DFT results

a learned potential, harmonic, on a structure that the potential relaxed and DFT didn't gives GaCoFe₃ in R3̄m, no. 166 an upper-to-lower edge frequency ratio of the lowest phonon band gap (machine-learning potential, 1 if no gap) of 1, a ZPE (MLIP) of 38.9 meV/atom and a harmonic lattice entropy at 298 K from ML force field phonons of 136.0 J/(mol K).
a learned potential, harmonic, on a structure that the potential relaxed and DFT didn't predicts that In24MoAs7Te24 in Cm (element: Mo) has an upper-to-lower edge frequency ratio of the lowest phonon band gap (machine-learning potential, 1 if no gap) of 1.03, a ZPE (MLIP) of 21.8 meV/atom, a harmonic lattice entropy at 298 K from ML force field phonons of 2481 J/(mol K), a Mo phonon band center (MLIP) of 181 1/cm and an rms displacement of Mo along one axis at 298 K from a machine-learned potential of 0.093 Å.
PET-MAD, harmonic, on a structure that the potential relaxed and DFT didn't gives Ag3PdGaO4 in P-1 an upper-to-lower edge frequency ratio of the lowest phonon band gap (machine-learning potential, 1 if no gap) of 1.03, a ZPE (MLIP) of 53.6 meV/atom and a harmonic lattice entropy at 298 K from ML force field phonons of 234.9 J/(mol K).
a learned potential, harmonic, on a structure that the potential relaxed and DFT didn't predicts that TiNb3V7Mo in R3m has an upper-to-lower edge frequency ratio of the lowest phonon band gap (machine-learning potential, 1 if no gap) of 1, a ZPE (MLIP) of 37.0 meV/atom and a harmonic lattice entropy at 298 K from ML force field phonons of 341 J/(mol K).
PET-OMat, harmonic, on a structure that the potential relaxed and DFT didn't gives NiCrSi₂ in C2/m, no. 12 an upper-to-lower edge frequency ratio of the lowest phonon band gap (machine-learning potential, 1 if no gap) of 1, a ZPE (MLIP) of 48.1 meV/atom and a harmonic lattice entropy at 298 K from ML force field phonons of 91.6 J/(mol K).
PET-MAD, harmonic, on a structure that the potential relaxed and DFT didn't gives YBiSnO6 in P321 an upper-to-lower edge frequency ratio of the lowest phonon band gap (machine-learning potential, 1 if no gap) of 1.16, a ZPE (MLIP) of 64.0 meV/atom and a harmonic lattice entropy at 298 K from ML force field phonons of 180.9 J/(mol K).
PET-MAD, harmonic, on a structure that the potential relaxed and DFT didn't gives IrLi₂TeSe₅ in P2₁/c, no. 14 an upper-to-lower edge frequency ratio of the lowest phonon band gap (machine-learning potential, 1 if no gap) of 1.16, a ZPE (MLIP) of 30.2 meV/atom and a harmonic lattice entropy at 298 K from ML force field phonons of 318.6 J/(mol K).
PET-MAD, harmonic, on a structure that the potential relaxed and DFT didn't gives BiAu₂AgO in P1, no. 1 an upper-to-lower edge frequency ratio of the lowest phonon band gap (machine-learning potential, 1 if no gap) of 1.03, a ZPE (MLIP) of 26.5 meV/atom and a harmonic lattice entropy at 298 K from ML force field phonons of 217.0 J/(mol K).
a learned potential, harmonic, on a structure that the potential relaxed and DFT didn't predicts that MgSc₃O in Pm3̄m, no. 221 (element: Sc) has an upper-to-lower edge frequency ratio of the lowest phonon band gap (machine-learning potential, 1 if no gap) of 1.1, a ZPE (MLIP) of 44.7 meV/atom, a harmonic lattice entropy at 298 K from ML force field phonons of 122.5 J/(mol K), a Sc phonon band center (MLIP) of 201 1/cm and an rms displacement of Sc along one axis at 298 K from a machine-learned potential of 0.078 Å.
a learned potential, harmonic, on a structure that the potential relaxed and DFT didn't gives Ir₂La₄I₃ in P3̄m1, no. 164 an upper-to-lower edge frequency ratio of the lowest phonon band gap (machine-learning potential, 1 if no gap) of 1, a ZPE (MLIP) of 16.6 meV/atom and a harmonic lattice entropy at 298 K from ML force field phonons of 433.8 J/(mol K).
PET-MAD, harmonic, on a structure that the potential relaxed and DFT didn't predicts that CuTa₄C in Cm, no. 8 has an upper-to-lower edge frequency ratio of the lowest phonon band gap (machine-learning potential, 1 if no gap) of 2.08, a ZPE (MLIP) of 40.6 meV/atom and a harmonic lattice entropy at 298 K from ML force field phonons of 192.6 J/(mol K).
a learned potential, harmonic, on a structure that the potential relaxed and DFT didn't gives CoPdAs4 in P2/m an upper-to-lower edge frequency ratio of the lowest phonon band gap (machine-learning potential, 1 if no gap) of 1.05, a ZPE (MLIP) of 36.7 meV/atom and a harmonic lattice entropy at 298 K from ML force field phonons of 175.2 J/(mol K).
PET-MAD, harmonic, on a structure that the potential relaxed and DFT didn't predicts that SnPd₃O₅ in P2/m, no. 10 has an upper-to-lower edge frequency ratio of the lowest phonon band gap (machine-learning potential, 1 if no gap) of 1.01, a ZPE (MLIP) of 66.2 meV/atom and a harmonic lattice entropy at 298 K from ML force field phonons of 178.2 J/(mol K).